Computed values

Task: estimate the DFT-r2SCAN result for Fe2Sc6Tl (space group Immm).
Answer: bulk modulus 67 GPa